Simulation summary

DFT-r2SCAN run on ZnPdBaGe₂ in No. 119 finished: elastic constant (C11) = 125 GPa, elastic constant (C12) = 42.2 GPa, elastic constant (C13) = 50.6 GPa, elastic constant (C33) = 88.3 GPa, elastic constant (C44) = 37.5 GPa, elastic constant (C66) = 28.7 GPa
DFT-r2SCAN run on ZnLa₆Si₂ in No. 71 finished: elastic constant (C11) = 68.1 GPa, elastic constant (C12) = 22.6 GPa, elastic constant (C13) = 24.2 GPa, elastic constant (C23) = 23.6 GPa, elastic constant (C33) = 68.9 GPa
DFT-r2SCAN run on Ru₅CoNb₄ in No. 12 finished: elastic constant (C44) = 103 GPa, elastic constant (C55) = 92.3 GPa, elastic constant (C66) = 97.6 GPa, elastic constant (C15) = 14.7 GPa, elastic constant (C25) = 11.1 GPa, elastic constant (C35) = -29.5 GPa
DFT-r2SCAN run on Mo₂SbS₂ in No. 11 finished: elastic constant (C44) = 64.3 GPa, elastic constant (C55) = 43.6 GPa, elastic constant (C66) = 58.1 GPa, elastic constant (C15) = 7.6 GPa, elastic constant (C25) = -2.2 GPa, elastic constant (C35) = 19.7 GPa
DFT-r2SCAN run on AgEu₂Si₃ in No. 70 finished: elastic constant (C44) = 41.6 GPa, elastic constant (C55) = 43.2 GPa, elastic constant (C66) = 62.3 GPa
DFT-r2SCAN run on V₂S₃ in No. 2 finished: elastic constant (C44) = 58.7 GPa, elastic constant (C55) = 59.6 GPa, elastic constant (C66) = 56.8 GPa, elastic constant (C14) = -3.0 GPa, elastic constant (C15) = -5.1 GPa, elastic constant (C16) = 12.2 GPa
DFT-r2SCAN run on CaLa8Rh4 in C2/m finished: elastic constant (C46) = 2.4 GPa
r2SCAN+rVV10 run on Tl₂Ge₂S₅ in No. 15 finished: elastic constant (C11) = 34.4 GPa, elastic constant (C12) = 20.4 GPa, elastic constant (C13) = 15.4 GPa, elastic constant (C22) = 33.3 GPa, elastic constant (C23) = 12.8 GPa, elastic constant (C33) = 35.4 GPa
DFT-r2SCAN run on Sr3Co3N5 in P-1 finished: elastic constant (C11) = 161 GPa, elastic constant (C12) = 79.1 GPa, elastic constant (C13) = 68.0 GPa, elastic constant (C22) = 172 GPa, elastic constant (C23) = 83.1 GPa, elastic constant (C33) = 174 GPa
DFT-r2SCAN run on Al₂PtBa in No. 63 finished: elastic constant (C44) = 24.1 GPa, elastic constant (C55) = 58.3 GPa, elastic constant (C66) = 13.5 GPa
r2SCAN+rVV10 run on RhMnSb₆ in No. 12 finished: elastic constant (C11) = 129 GPa, elastic constant (C12) = 32.8 GPa, elastic constant (C13) = 44.3 GPa, elastic constant (C22) = 147 GPa, elastic constant (C23) = 28.6 GPa, elastic constant (C33) = 119 GPa
DFT-r2SCAN run on Sm2RuGe2 in C2/m finished: elastic constant (C46) = -2.5 GPa